Q: What Sommerfeld coefficient has been measured for CeCu2Si2 (sample 2)?
A: 1130 mJ/(mol K²).

Q: What Sommerfeld coefficient has been measured for Na (bcc)?
A: 1.5 mJ/(mol K²).

Task: give the experimental result for Al (low temperature).
Answer: Sommerfeld coefficient 1.35 mJ/(mol K²)

Task: give the experimental result for Sn.
Answer: Sommerfeld coefficient 1.8 mJ/(mol K²)

Task: give the experimental result for CePtSi3 (I4mm, BaNiSn3 type).
Answer: Sommerfeld coefficient 29 mJ/(mol K²)

Task: give the experimental result for Zn.
Answer: Sommerfeld coefficient 0.59 mJ/(mol K²)

Q: What Sommerfeld coefficient has been measured for Cu?
A: 0.6958 mJ/(mol K²).

Task: give the experimental result for Rh (fcc).
Answer: Sommerfeld coefficient 4.9 mJ/(mol K²)

Q: What Sommerfeld coefficient has been measured for LaNi12B6?
A: 33.2 mJ/(mol K²).

Q: What Sommerfeld coefficient has been measured for Ta0.84W0.16 (Im-3m, A2 (bcc))?
A: 4.36 mJ/(mol K²).

Q: What Sommerfeld coefficient has been measured for CeSn3 (cubic, low-temperature value, in 10 T field along [110])?
A: 59.2 mJ/(mol K²).

Task: give the experimental result for Ce4Sb3 (I-43d, Th3P4 type, high-temperature value, above magnetic transition, zero field).
Answer: Sommerfeld coefficient 639.8 mJ/(mol K²)

Task: give the experimental result for LaCu6.
Answer: Sommerfeld coefficient 7.7 mJ/(mol K²)

Q: What Sommerfeld coefficient has been measured for Ti?
A: 3.24 mJ/(mol K²).

Task: give the experimental result for TaC0.78 (Fm-3m, B1).
Answer: Sommerfeld coefficient 2.05 mJ/(mol K²)

Task: give the experimental result for CeCu2Si2.
Answer: Sommerfeld coefficient 600 mJ/(mol K²)

Task: give the experimental result for Sn (white, normal state).
Answer: Sommerfeld coefficient 1.67 mJ/(mol K²)

Task: give the experimental result for BaOs4Sb12 (Im-3, filled skutterudite, C/T extrapolated to 0 K).
Answer: Sommerfeld coefficient 46.1 mJ/(mol K²)

Task: give the experimental result for YbPdCu4 (heavy-fermion low-temperature C/T).
Answer: Sommerfeld coefficient 199.8 mJ/(mol K²)

Task: give the experimental result for YbCo2Zn20 (Fd-3m, CeCr2Al20 type, low-temperature Fermi-liquid C/T, heavy fermion, zero field).
Answer: Sommerfeld coefficient 7900 mJ/(mol K²)

Task: give the experimental result for Fe0.9Zr0.1 (amorphous).
Answer: Sommerfeld coefficient 23.2 mJ/(mol K²)

Task: give the experimental result for Cs.
Answer: Sommerfeld coefficient 3.19 mJ/(mol K²)

Q: What Sommerfeld coefficient has been measured for Mn (2 to 4 K)?
A: 13.8 mJ/(mol K²).

Q: What Sommerfeld coefficient has been measured for Nb3S4?
A: 13.58 mJ/(mol K²).